{"formula": "MgCd3HgSeTe4", "sg": "Cm", "xc": "vdW-DF-cx", "mixing energy relative to Cd₄HgSeTe₄ and Mg₄HgSeTe₄ in the Imm2 structure [meV atom⁻¹]": 4.751}
{"formula": "As₂Ba₅O₂", "sg": "Ima2", "xc": "r²SCAN+rVV10", "mean Bader basin volume V_Bader of Ba [Å^3]": 29.5, "mean Bader basin volume V_Bader of As [Å^3]": 49.9, "mean Bader basin volume V_Bader of O [Å^3]": 19.0}